Compound	Space group	Theory	Result
rhombohedral Ag₃Al	R3̄m	EAM (force field)	volume of the conventional unit cell (hexagonal axes, Z = 6) 404.2 Å³; volume per atom 16.84 Å³
trigonal ZrMo₃S₅Te₃	P3m1	rVV10	volume of the unit cell 263.9 Å³; number of atoms in the cell 12
hexagonal Th₂Co₇	-	DFT (r2SCAN)	unit cell volume 530.3 Å³; number of atoms in the cell 36
monoclinic MgSiO₂(OH)₂	Pm	r2SCAN+rVV10	unit cell volume (8 atoms) 57.28 Å³
orthorhombic TlBiO₃	Pnma	rev-vdW-DF2	unit cell volume (Z = 4) 300.8 Å³; volume per atom 15.04 Å³
In2AlP2As	I-4m2	GFN1-xTB (tight binding)	unit cell volume 297.3 Å³; number of formula units Z 2
rhombohedral CaCd₂Zn₂Te₅	R3m	DFT (r2SCAN)	unit-cell volume (hexagonal axes, 30 atoms) 1021 Å³
BeB2S4	I-4	DFT (r2SCAN)	volume of the conventional unit cell 198.0 Å³; number of atoms in the cell 14
Ti4RhAu3	I4/mmm	SevenNet-0 (machine-learned potential)	cell volume V (Z = 2) 266.4 Å³
Zn2GeS4	I-4	hybrid DFT (HSE06)	volume of the unit cell (14 atoms) 294.0 Å³; volume per atom 21.00 Å³
triclinic SrTeO₃	P1	DFT (r2SCAN)	cell volume V (10 atoms) 173.6 Å³
TaV7	I4/mmm	hybrid DFT (HSE06)	unit-cell volume 219.5 Å³; number of atoms in the cell 16
Mg2ScSbO6	R3	DFT (r2SCAN)	cell volume (hexagonal axes, Z = 3) 331.5 Å³; volume per atom 11.05 Å³
rhombohedral In₆Al₂Sb₃As₅	R3m	PET-MAD-S 1.6 (machine-learned potential)	volume of the conventional unit cell (hexagonal axes) 1409 Å³; number of formula units Z 3
CdMn3Ru4O12	Im-3	PBE+U	unit-cell volume (40 atoms) 437.6 Å³
monoclinic KNaPuCl₆	Cm	MACE-MPA-0 (machine-learned potential)	unit cell volume (18 atoms) 608.7 Å³
tetragonal SrNb₂Cu₂	I4/mmm	HISS	unit-cell volume (Z = 2) 203.4 Å³
rhombohedral Rb₄NaCe₃Se₈	R3̄m	r2SCAN+rVV10	unit-cell volume (hexagonal axes) 1520 Å³; number of atoms in the cell 48
Zr2SnGeO8	P2/m	DFT (PBEsol)	cell volume 142.0 Å³; number of formula units Z 1; volume per atom 11.83 Å³
MgNi4P2	R-3m	DFT (PBEsol)	cell volume V (hexagonal axes, 21 atoms) 260.6 Å³
TiCu2Al	P4/mmm	DFT (LDA)	volume of the conventional unit cell 52.38 Å³; number of formula units Z 1
monoclinic PtTeI₈	P2	optB86b-vdW	unit-cell volume (10 atoms) 376.2 Å³; volume per atom 37.62 Å³
Ba2ScHO3	I4mm	DFT (r2SCAN)	cell volume V 234.4 Å³; number of formula units Z 2
tetragonal Li₂CaAs₂	I4/mmm	HSEsol	unit cell volume (10 atoms) 186.1 Å³; volume per atom 18.61 Å³